DFT results

At the LDA level, andradite garnet Ca<sub>3</sub>Fe<sub>2</sub>Si<sub>3</sub>O<sub>12</sub> shows an elastic stiffness c33 of 286 GPa, an elastic stiffness c44 of 79.9 GPa and an elastic stiffness c66 of 79.9 GPa. When it is measured, the C44 is 85 GPa (andradite, garnet, single crystal, 298 K, 96 mol% andradite).
At the r2SCAN+rVV10 level, Ag(NO<sub>3</sub>)<sub>2</sub> (No. 15) shows an energy offset ΔE to the next same-spin valence band of 0.17 eV.
According to r2SCAN, FePd3Cu2 (P4/mmm) has an average Bader volume per Fe atom of 10.4 Å^3, an average Bader volume per Pd atom of 16.0 Å^3 and an average Bader volume per Cu atom of 11.1 Å^3.
According to PBEsol+DMFT, BaMnSnSb (No. 63) has a maximum long-time d-shell magnetic moment in the paramagnetic phase of 3.633 μ_B and a largest instantaneous d-shell moment m<sub>inst</sub> of 3.743 μ_B.